Computed values

When FeMnSi2 (space group P21, no. 4) is calculated with r2SCAN meta-GGA, the cell volume (Z = 2) is 90.90 Å³ and the volume per atom is 11.36 Å³.

When Co2Rh (space group P-3m1, no. 164) is calculated with DFT (PBE), the cell volume is 36.84 Å³ and the number of formula units Z is 1.

When Au4BaCaSi4 (space group Cmmm, no. 65) is calculated with DFT (PBEsol), the cell volume is 391.9 Å³ and the number of atoms in the cell is 20.

We ran r2SCAN+rVV10 on Li2MnTe4U (space group P2/m, no. 10) and found that its cell volume is 215.6 Å³, its number of formula units Z is 1 and its volume per atom is 26.95 Å³.

We ran DFT (PBEsol) on Au3InSb2 (space group I4/mmm, no. 139) and found that its cell volume (12 atoms) is 270.2 Å³ and its volume per atom is 22.52 Å³.

We ran DFT-LDA on Li2BeSi (space group F-43m) and found that its cell volume is 177.6 Å³, its number of formula units Z is 4 and its volume per atom is 11.10 Å³.

We ran r2SCAN meta-GGA on Ac2PtSn6 (space group Cmmm, no. 65) and found that its cell volume is 529.9 Å³ and its number of formula units Z is 2.

When Zn2STe (space group P3m1) is calculated with MACE-MPA-0 (machine-learned potential), the cell volume is 99.18 Å³ and the number of formula units Z is 1.